According to PBE, CrPbSTe [No. 160] (remark: not the ground state) has a cell volume (hexagonal axes) of 295.7 Å³ and a number of atoms in the cell of 12.
According to PBEsol, PdGaSn [R3m] has a cell volume (hexagonal axes, 9 atoms) of 167.2 Å³.
According to PET-OMAD-S (machine-learned potential), Sn₃GeS₆Se₂ [No. 12] has a cell volume of 544.7 Å³, a number of atoms in the cell of 24 and a volume per atom of 22.70 Å³.
According to vdW-DF3-opt2, ScAl₂Ga₆ [No. 191] has a cell volume (9 atoms) of 159.5 Å³.
At the r2SCAN+rVV10 level, Pb₂IBrF₂ [No. 99] shows a cell volume of 143.7 Å³ and a number of atoms in the cell of 6.
According to r²SCAN, KTmO2 [R-3m] has a cell volume (hexagonal axes) of 187.5 Å³, a number of atoms in the cell of 12 and a volume per atom of 15.63 Å³.
At the HSE06 level, Cu2ZnSiO4 [C2/m] shows a cell volume (16 atoms) of 166.8 Å³.
At the r²SCAN level, In₂Al₃P₂Sb₃ [No. 160] shows a cell volume (hexagonal axes) of 835.3 Å³ and a number of formula units Z of 3.
According to r²SCAN, Mn₂Fe₃Al₃ [No. 8] has a cell volume (Z = 2) of 208.3 Å³ and a volume per atom of 13.02 Å³.
At the PBE+D3 level, Ba₂O₃ [No. 109] shows a cell volume (20 atoms) of 393.0 Å³.
According to PBEsol, Ni₆SnSe₂ [No. 107] has a cell volume of 244.9 Å³, a number of formula units Z of 2 and a volume per atom of 13.61 Å³.
According to r²SCAN, Zn₅S₄Se [No. 82] has a cell volume of 402.7 Å³, a number of formula units Z of 2 and a volume per atom of 20.13 Å³.
According to PBEsol, orthorhombic SnF₂ has a cell volume (Z = 4) of 205.7 Å³.
At the MACE-MPA-0 (machine-learned potential) level, RuNi₃GeSi₃ [No. 146] shows a cell volume (hexagonal axes, 24 atoms) of 290.5 Å³.
At the r2SCAN+rVV10 level, Hg₄Po₃Te [No. 215] shows a cell volume (8 atoms) of 297.4 Å³.
At the LDA level, MgSnO2 [P4mm] shows a cell volume (Z = 1) of 67.17 Å³ and a volume per atom of 16.79 Å³.
At the r²SCAN level, SnCd3Te4 [I-42m] shows a cell volume of 606.8 Å³ and a number of formula units Z of 2.
According to r²SCAN, Na₂InSbI₃Br₃ [No. 1] has a cell volume (10 atoms) of 376.9 Å³ and a volume per atom of 37.69 Å³.
According to r²SCAN, Ag3Al2F9 [R-3c] has a cell volume (hexagonal axes) of 1017 Å³ and a number of formula units Z of 6.
At the HSE06 level, Pb₂HfSe₄ [No. 139] shows a cell volume of 402.2 Å³ and a number of formula units Z of 2.
According to PBEsol, Ge₄SiC₃ [No. 156] has a cell volume of 114.1 Å³ and a number of atoms in the cell of 8.
At the PBEsol level, Sn₂SiGeS₈ [No. 44] shows a cell volume (24 atoms) of 502.2 Å³ and a volume per atom of 20.93 Å³.
At the GFN1-xTB (tight binding) level, In₂Ga₂AsP₃ [No. 156] shows a cell volume of 193.9 Å³ and a number of atoms in the cell of 8.
At the r2SCAN+D4 level, AuPS₂ [No. 6] shows a cell volume of 88.28 Å³ and a number of formula units Z of 1.